Calculated properties

r2SCAN+rVV10 gives BaMnF4 (Cmc21) a cell volume V of 372.0 Å³ and a number of atoms in the cell of 24.
r²SCAN gives MoZn₃ (Pm3̄m, #221) a unit cell volume (4 atoms) of 56.08 Å³.
r²SCAN predicts that Ga₄C₃ (R3̄m, #166) has a volume of the conventional unit cell (hexagonal axes) of 258.9 Å³ and a number of atoms in the cell of 21.
MACE-MPA-0 (machine-learned potential) gives KGeTaO₅ (C2/c, #15) a unit cell volume of 457.7 Å³ and a number of atoms in the cell of 32.
r²SCAN gives NiCu2Al (F-43m) a unit cell volume of 186.5 Å³, a number of formula units Z of 4 and a volume per atom of 11.66 Å³.
MACE-MPA-0 (machine-learned potential) gives Al₂PAs (Cc, #9) a unit cell volume of 702.1 Å³ and a number of formula units Z of 8.
PET-MAD-S 1.6 (machine-learned potential) gives AgInPBr (I2₁2₁2₁, #24) a conventional cell volume of 455.8 Å³ and a number of atoms in the cell of 16.
r²SCAN gives FeOsO₄ (P2/c, #13) a cell volume V (Z = 2) of 142.4 Å³.
r²SCAN gives Co₂Sn₃ (C2/c, #15) a unit cell volume (Z = 4) of 379.6 Å³.
r²SCAN gives Nb₂Ta₅ (I4/mmm, #139) a volume of the unit cell of 252.8 Å³ and a number of atoms in the cell of 14.
r²SCAN gives LaSF (P6₃/mmc, #194) a cell volume V (Z = 2) of 117.8 Å³ and a volume per atom of 19.63 Å³.
PBEsol predicts that Ir₅CoNi₂ (I4/mmm, #139) has a volume of the conventional unit cell of 206.3 Å³, a number of atoms in the cell of 16 and a volume per atom of 12.89 Å³.
PET-OMAD-S+D3(BJ) (machine-learned potential) predicts that ZnHfN2 (P3m1) has a unit-cell volume of 46.43 Å³ and a number of atoms in the cell of 4.
r²SCAN gives Ta₂V₃Si (P6₃/mmc, #194) a conventional cell volume of 174.6 Å³ and a number of formula units Z of 2.
LDA predicts that monoclinic Bi₃FeMo₂O₁₂ has a volume of the unit cell of 939.6 Å³ and a number of atoms in the cell of 72.
r²SCAN gives ZrCoPd2 (P4/mmm) a unit cell volume of 60.36 Å³ and a number of atoms in the cell of 4.